We ran r2SCAN+rVV10 on Br7Mg2Rb3 [I4/mmm] and found that its conventional cell volume (24 atoms) is 762.5 Å³.
We ran r2SCAN+D3(BJ) on Cl2Sr [R-3m] and found that its conventional cell volume (hexagonal axes) is 534.9 Å³ and its number of formula units Z is 6.